Computed values

r²SCAN predicts that Al3 Fe5 O12 (Pc) has a largest local moment of 3.78 Bohr magnetons, a J_s of 0.00 T and a magnetic energy difference ΔE = E_other − E_FM (lowest-energy other order) of -145 meV per magnetic atom.

r2SCAN+SOC predicts that Al1 Cu1 Ru2 (Fm-3m) (remark: doubtful: it includes the strain energy of another functional's geometry) has a heat of formation of -0.1 eV atom⁻¹.